First-principles data

At the r²SCAN level, In8Ga2Sn (C2/m) shows a cohesive energy of the solid of 2.49 eV/atom, an electronic density of states at the Fermi level N(EF) of 0.44 per eV per atom, a bare electronic specific heat coefficient γ of 11.4 mJ/(mol K²), a theoretical density of 7.00 g/cm3 and a formation energy with SOC of 0.069 eV/atom.
According to r²SCAN, Au-substituted Ag5Zn8 (3 of 10 Ag sites) has an excess volume relative to the pure elements of -0.857 %, an enthalpy of formation of -0.0926 eV/atom and a formation energy relative to competing phases of 0.0070 eV/atom.
According to r²SCAN, Li2NiPdH6 (Fm-3m) has an E_above_hull of 7 meV/atom, a cohesive energy of the solid of 2.89 eV/atom, an electronic density of states at the Fermi level N(EF) of 0.12 per eV per atom, a bare electronic specific heat coefficient γ of 2.8 mJ/(mol K²) and a theoretical density of 4.08 g/cm3.
At the PBEsol+DMFT level, the (11-20) surface of V2Ru (P-3m1) (10.3 Å film) shows a γel of 9.633 mJ/(mol K²).
According to r²SCAN, YbAuSb (P63mc) has an E_above_hull of 21 meV/atom, a cohesive energy of the solid of 3.57 eV/atom, an electronic density of states at the Fermi level N(EF) of 0.15 per eV per atom, a bare electronic specific heat coefficient γ of 1.02 mJ/(mol K²), a theoretical density of 11.3 g/cm3 and a formation energy with SOC of -0.901 eV/atom.
At the r²SCAN, quasi-harmonic to first order, at constant pressure, with the electrons' part, if any level, Fe3Co (P4/mmm) shows a r2SCAN-calculated heat capacity Cp at room temperature of 92.4 J/(mol K).
At the r²SCAN level, Ce2YN3 (Immm) shows an E_above_hull of 19 meV/atom, a cohesive energy of the solid of 6.17 eV/atom, an electronic density of states at the Fermi level N(EF) of 0.74 per eV per atom, a bare electronic specific heat coefficient γ of 10.50 mJ/(mol K²) and a theoretical density of 7.20 g/cm3.
According to PBEsol+DMFT, the Nb2WTiO8 (010) surface (Cmmm) (10.3 Å film) has a γel of 16.13 mJ/(mol K²).
According to r²SCAN, PdAg3Zn6 (P21/m) has an E_above_hull of 37 meV/atom, a cohesive energy of the solid of 2.30 eV/atom, an electronic density of states at the Fermi level N(EF) of 0.25 per eV per atom, a bare electronic specific heat coefficient γ of 6.0 mJ/(mol K²) and a theoretical density of 9.13 g/cm3.
According to r²SCAN, Y2Ga2Al (P4/mbm) has an E_above_hull of 2 meV/atom, a cohesive energy of the solid of 4.21 eV/atom, an electronic density of states at the Fermi level N(EF) of 0.54 per eV per atom, a bare electronic specific heat coefficient γ of 6.35 mJ/(mol K²) and a theoretical density of 5.26 g/cm3.
According to PBEsol+DMFT, ScTi2RuN (I4/mcm) has a γel of 15.050 mJ/(mol K²).
According to r²SCAN, VCu2 (P6/mmm) has an E_above_hull of 53 meV/atom, a cohesive energy of the solid of 4.10 eV/atom, an electronic density of states at the Fermi level N(EF) of 0.28 per eV per atom, a bare electronic specific heat coefficient γ of 1.95 mJ/(mol K²) and a theoretical density of 8.11 g/cm3.
According to r²SCAN, Zr2Cu2In (P42/mnm) has an isochoric molar heat capacity at 50 K of 38.0 J/(mol K), an isochoric molar heat capacity at 100 K of 85.5 J/(mol K), an isochoric molar heat capacity at 200 K of 112.5 J/(mol K), an isochoric molar heat capacity at 298 K of 119.0 J/(mol K), an isochoric molar heat capacity at 600 K of 123.5 J/(mol K) and an isochoric molar heat capacity at 1000 K of 124.0 J/(mol K).
According to r²SCAN+U, EuCmZrVO6 (Cm) has an E_above_hull of 35 meV/atom, an electronic density of states at the Fermi level N(EF) of 0.21 per eV per atom, a bare electronic specific heat coefficient γ of 0.60 ×10⁻⁴ k_B/K per atom, a theoretical density of 8.26 g/cm3, a net magnetisation of 2 μB per formula unit and a formation energy with SOC of -3.356 eV/atom.
At the r²SCAN+DMFT at 600 K with a fixed double counting level, Ti4VBi2 (I4/mcm) shows a magnetic-ion character at the poorer band edge in DMFT, set to 0 if gapless or if a wide band determines the gap of 0.00 % and an electronic heat capacity coefficient by DMFT of 15.19 mJ/(mol K²).
At the PBEsol+DMFT level, Hf3NbC2Si2 (P-3m1) (P-3m1 order with 17% unlike pairs) shows a γel of 8.432 mJ/(mol K²).